Ni$_{9}$GaSi$_{2}$ [#123] by r²SCAN => saturation magnetization 0.13 T, Fermi-level spin polarization -77 %
TlNpNbO$_{6}$ [#163] by r²SCAN => saturation magnetization 0.073 T
Tl$_{4}$UPu$_{3}$S$_{8}$ [#166] by r2SCAN+rVV10 => saturation magnetization 0.49 T
Tl$_{3}$Pu$_{2}$TiS$_{6}$ [#12] by r²SCAN => saturation magnetization 0.42 T